{"compound": "C14H10ClP", "space_group": "P2_1", "method": "r2SCAN+rVV10 shifted to the HSE06 gap", "RI at 589 nm (44° from the c axis)": 1.86, "real part of the refractive index for E ∥ b at 589 nm": 1.91, "refractive index at 589 nm for light polarized at 25° to a": 2.04}
{"compound": "Tl2Np2O7", "space_group": "C2/m", "method": "r2SCAN shifted to the HSE06 gap", "real part of the refractive index for E ∥ b at 589 nm": 2.09, "refractive index at 589 nm nearly normal to the ab plane": 2.27, "refractive index at 589 nm for light polarized at 10° to a": 2.33}
{"compound": "Rb5NpS6", "space_group": "C2/m", "method": "r2SCAN shifted to the HSE06 gap + spin-orbit coupling", "real part of the refractive index for E ∥ b at 589 nm": 2.26, "RI at 589 nm (18° from the c axis)": 2.27, "refractive index at 589 nm for light polarized at 39° to a": 2.28}
{"compound": "CsKMnBr4", "space_group": "P2_1/m", "method": "r2SCAN+U+rVV10 shifted to the HSE06 gap", "real part of the refractive index for E ∥ b at 589 nm": 1.74, "refractive index at 589 nm nearly parallel to a*": 1.75, "RI at 589 nm (4° from the c axis)": 1.76}